First-principles data

At the DFT-HSE06 level, Al3Hf8Pb in P422, tetragonal shows a cell volume V (12 atoms) of 253.3 Å³.